DFT results

Crystal, Symmetry, Case, Theory, Result
orthorhombic MgCr2B6, "Immm, no. 71", -, r²SCAN, dNN(B–B) 1.72 angstrom; Cr–B nearest-neighbor distance 2.10 angstrom; Mg–B nearest-neighbor distance 2.79 angstrom
monoclinic Co3Sb(PO4)4, "Pm, no. 6", 121Sb Mössbauer resonance, r²SCAN, Sb isomer shift δ (vs. InSb) 7.88 mm/s; e²qQ for Sb -5.21 mm/s; electric field gradient Vzz at Sb 11.9 ×10²¹ V/m²; antimony electric field gradient (EFG) asymmetry parameter 0.64
rhombohedral Mg2TlIn, "R-3m, no. 166", -, r²SCAN, "free-carrier plasma frequency 7.63 eV; vF,rms 12.4 ×10⁵ m/s; ρ·λ 11.1 ×10⁻¹⁶ Ω m²; smallest principal plasma frequency 6.69 eV; maximum plasma frequency 8.06 eV; ρλ along the most favorable axis 10.4 ×10⁻¹⁶ Ω m²"
monoclinic Ca5Au4, "P2_1/c, no. 14", -, r²SCAN, Au 5d orbital occupancy per atom 9.9; centroid of the occupied Au 5d PDOS (EF = 0) -4.82 eV